First-principles data

tetragonal Fe₅Co₃Pt₂ [P4/mmm]
functional: LDA
cell volume V: 115.6 Å³
number of formula units Z: 1

orthorhombic Cd₂ZnSeTe₂ [Imm2]
functional: PBE
cell volume V (12 atoms): 388.9 Å³

NaZr2(PO4)3 [R-3c]
functional: r2SCAN
cell volume V (hexagonal axes, Z = 6): 1540 Å³
volume per atom: 14.26 Å³

triclinic C₁₁H₁₆N₂O₆Zn [P1]
functional: r2SCAN+rVV10
cell volume V: 309.6 Å³
number of atoms in the cell: 36
volume per atom: 8.600 Å³

cubic Ag₈S₃O [F4̄3m]
functional: PBEsol
cell volume V: 1112 Å³
number of atoms in the cell: 48
volume per atom: 23.17 Å³

MnAl4Cr3O12 [P-1]
functional: r2SCAN+U
cell volume V (Z = 2): 366.8 Å³

PtBi2 [Pbca]
functional: r2SCAN+rVV10
cell volume V: 621.4 Å³
number of formula units Z: 8

orthorhombic MgIn₃Sc₄Ni₂ [Amm2]
functional: HSE12s
cell volume V (Z = 2): 402.5 Å³
volume per atom: 20.13 Å³

hexagonal CsHgSb [P6̄m2]
functional: HSEsol
cell volume V (3 atoms): 117.4 Å³

CSnO4 [P21]
functional: PBE
cell volume V (Z = 2): 143.3 Å³
volume per atom: 11.94 Å³

triclinic AgHgI₂ [P1̄]
functional: HSE06+D3
cell volume V: 258.2 Å³
number of formula units Z: 2
volume per atom: 32.27 Å³

hexagonal Mg₄Zn₂As₂Te₃ [P6₃/mmc]
functional: r2SCAN+rVV10
cell volume V: 497.6 Å³
number of atoms in the cell: 22
volume per atom: 22.62 Å³